* NaAlSe2 (C2/c), +1.6% biaxial strain in the (001) plane, other dimensions held: LDA (remark: doubtful: it relaxed to a cell whose proportions differ from the given one's by over 8%) elastic strain energy 1.932 meV/atom, mean in-plane normal stress in the tension-positive convention 0.767 GPa
* orthorhombic Cu2AgPS4 (Pmn21), under biaxial strain of -0.8% in the (001) plane: r2SCAN elastic strain energy 1.013 meV/atom, mean in-plane normal stress in the tension-positive convention -1.104 GPa
* TiGeO4 (Cmmm), +1.5% uniaxial strain along [001], other dimensions held: BLYP elastic strain energy 3.188 meV/atom, uniaxial stress (tension positive) 6.331 GPa
* AlSb (F-43m), +2% biaxial strain in the (111) plane: PBEsol elastic strain energy 7.974 meV/atom, mean in-plane normal stress in the tension-positive convention 2.200 GPa
* Ba2PbF6 (Immm), +1.6% biaxial strain in the (010) plane: PBEsol elastic strain energy 2.986 meV/atom, mean in-plane normal stress in the tension-positive convention 1.605 GPa
* monoclinic SbS2 (C2/m), under biaxial strain of +1% in the (001) plane: SCAN+rVV10 elastic strain energy 1.205 meV/atom, mean in-plane normal stress in the tension-positive convention 0.912 GPa
* orthorhombic CuSrSe2 (Cmcm), under biaxial strain of +1.2% in the (001) plane: SevenNet-l3i5 (machine-learned potential) elastic strain energy 1.573 meV/atom, mean in-plane normal stress in the tension-positive convention 0.755 GPa
* BaSi7P10 (P1), +0.8% biaxial strain in the (001) plane: r2SCAN elastic strain energy 1.120 meV/atom, mean in-plane normal stress in the tension-positive convention 1.129 GPa
* Zn2HfO4 (C2/m), -0.5% biaxial strain in the (010) plane: PBEsol elastic strain energy 0.462 meV/atom, mean in-plane normal stress in the tension-positive convention -1.167 GPa
* 6H-silicon carbide, (10-10) biaxial strain, ε_∥ = +1%, ε_⊥ = 0: r2SCAN elastic strain energy 3.792 meV/atom, mean in-plane normal stress in the tension-positive convention 5.762 GPa
* tetragonal PbGeSi4N8 (I-4), shear strain of +1.5% between the [100] and [001] directions: PBEsol elastic strain energy 1.023 meV/atom, σ_shear 2.117 GPa
* CoRh2Se4 (C2/m), +1.8% shear strain between [001] and [010]: SevenNet-0 (machine-learned potential) elastic strain energy 0.498 meV/atom, σ_shear 0.495 GPa
* tetragonal TlGaFe6 (P4/mmm), (001) biaxial strain, ε_∥ = +1.5%, ε_⊥ = 0: LDA elastic strain energy 6.649 meV/atom, mean in-plane normal stress in the tension-positive convention 5.796 GPa
* Na2LaO6I (R-3), -2% biaxial strain in the (11-20) plane: r2SCAN+rVV10 elastic strain energy 6.470 meV/atom, mean in-plane normal stress in the tension-positive convention -3.896 GPa
* L12 Mn3Ge, -1.2% [001] uniaxial strain: LAK (remark: doubtful) elastic strain energy 0.066 meV/atom, uniaxial stress (tension positive) -0.207 GPa
* monoclinic ordered Sc0.25Al0.75N (Pm), (100) biaxial strain, ε_∥ = +3%, ε_⊥ = 0: PBEsol elastic strain energy 26.46 meV/atom, mean in-plane normal stress in the tension-positive convention 11.89 GPa